First-principles data

Compound & Space group & Functional & Remark & Result \\
\hline
Cu3Sc2AlSiSe8 & P-4 & r²SCAN & - & unit cell volume (15 atoms) 359.2 Å³; volume per atom 23.95 Å³ \\
bismuth platinum oxide (Bi2Pt2O7) & Fd-3m & HSE06 & - & unit cell volume 1116 Å³; number of formula units Z 8 \\
PtGaSi & P4/nmm & r²SCAN & - & unit cell volume (Z = 2) 99.79 Å³; volume per atom 16.63 Å³ \\
FrRbH2 & P4/mmm & r2SCAN+rVV10 & - & unit cell volume (4 atoms) 120.7 Å³; volume per atom 30.18 Å³ \\
C16H22N2O5 & P1 & r2SCAN+rVV10 & - & unit cell volume 376.6 Å³; number of atoms in the cell 45 \\
TiCrCo10 intermetallic & P1 & PBEsol & doubtful & unit cell volume 127.4 Å³; number of formula units Z 1 \\
Sc2TaZn6 intermetallic & P6/mmm & optB88-vdW & - & unit cell volume (Z = 1) 149.5 Å³ \\
Nb2SN & P63/mmc & PET-OMat-S (machine-learned potential) & - & unit cell volume 113.1 Å³; number of atoms in the cell 8 \\